Computed values

At the r2SCAN+rVV10 level, orthorhombic Sr$_5$Sn$_2$P$_6$ in Pbam, no. 55 shows a ∂E$_g$/∂p of 15.0 meV/GPa, a calculated dE_g/d ln V of -0.75 eV, a calculated hydrostatic deformation potential of the lowest direct gap (dE/d ln V) of -0.82 eV and a bulk modulus of 50.1 GPa.